DFT results

Within r²SCAN, MgZr4Zn (space group P4/mmm) (remark: metallic, and in good metals electrons carry most of the heat) is found to have an electron thermal conductivity ke at 300 K (WF law) of 11 W/(m·K), a bulk/shear modulus ratio of 2.21, a longitudinal speed of sound of 4.68 km s⁻¹, a transverse speed of sound of 2.49 km s⁻¹, a mean sound velocity vm of 2.78 km s⁻¹, a ΘD of 296 K and a minimum phonon thermal conductivity of 0.69 W/(m·K). ZrTaAg (space group P4/nmm, No. 129) was studied in r²SCAN (remark: metallic, and in good metals electrons carry most of the heat), where its electron thermal conductivity ke at 300 K (WF law) equals 24 W/(m·K), its bulk/shear modulus ratio equals 2.63, its longitudinal speed of sound equals 4.33 km s⁻¹, its transverse speed of sound equals 2.17 km s⁻¹, its mean sound velocity vm equals 2.44 km s⁻¹, its ΘD equals 271 K and its minimum phonon thermal conductivity equals 0.67 W/(m·K). Within r²SCAN, Zr2InN (space group R-3m, No. 166) (remark: metallic, and in good metals electrons carry most of the heat) is found to have an electron thermal conductivity ke at 300 K (WF law) of 24 W/(m·K), a bulk/shear modulus ratio of 1.80, a longitudinal speed of sound of 5.73 km s⁻¹, a transverse speed of sound of 3.23 km s⁻¹, a mean sound velocity vm of 3.60 km s⁻¹, a ΘD of 413 K and a minimum phonon thermal conductivity of 1.0 W/(m·K). Within r²SCAN, IrAl3 (space group P63/mmc, No. 194) (at 300 K) (remark: metallic, and in good metals electrons carry most of the heat; the lattice part leaves out scattering by electrons, so may be too high) is found to have an electron thermal conductivity ke at 300 K (WF law) of 28 W/(m·K), a κL of 5.2 W/(m·K), a κL (isotopically pure) of 5.2 W/(m·K), a lattice thermal conductivity of a polycrystal with 100 nm grains of 4.1 W/(m·K), a lattice thermal diffusivity αL of 2.2 mm²/s, a volumetric specific heat at constant volume of 2.37 MJ/(m³ K) and a heat-capacity-weighted phonon–phonon linewidth in per cent of frequency of 2.8.